Computed values

compound & symmetry & functional & result \\
\hline
TiTaCo6 & P4/mmm & DFT (PBEsol) & volume of the unit cell (Z = 1) 90.66 Å³ \\
Pb4Nb2O9 & P-3m1 & r2SCAN meta-GGA & unit cell volume 239.0 Å³; number of atoms in the cell 15; volume per atom 15.94 Å³ \\
Ti4CuZn & P4/mmm & DFT (PBEsol) & cell volume V (6 atoms) 91.52 Å³ \\
Sr2Si3O8 & P21/c & r2SCAN meta-GGA & unit cell volume 792.5 Å³; number of formula units Z 4 \\
ordered Hf0.25Zr0.25Ti0.5S2 & C222 & r2SCAN meta-GGA & volume of the conventional unit cell (24 atoms) 529.6 Å³ \\
AuCu2Al3 & P4/mmm & OFR2 & conventional cell volume 84.69 Å³; number of atoms in the cell 6; volume per atom 14.12 Å³ \\
PtIrO4 & Cmmm & r2SCAN meta-GGA & conventional cell volume 129.6 Å³; number of formula units Z 2 \\
PtRh2O5 & C2/c & HSE06 hybrid DFT & volume of the conventional unit cell (32 atoms) 344.3 Å³ \\
Ca3Ti2O7 & I4/mmm & HSE06 hybrid DFT & unit cell volume 286.1 Å³; number of formula units Z 2 \\
TaV2Mo & P4/mmm & r2SCAN meta-GGA & unit cell volume (4 atoms) 60.04 Å³ \\
2H-AgGaO2 & P63/mmc & r2SCAN meta-GGA & volume of the conventional unit cell 95.74 Å³; number of formula units Z 2 \\
Pb5MgSe6 & C2/m & PET-OMat-S (machine-learned potential) & conventional cell volume (24 atoms) 686.0 Å³ \\